With r²SCAN, we obtain for tetragonal Ru₂Ge₃ an enthalpy of formation of -0.3 eV atom⁻¹.
Calculations on Mg₃Ir₂RhSi₃ (P6̄2m) with PET-OMAD-S (machine-learned potential) yield an enthalpy of formation of -0.6 eV atom⁻¹.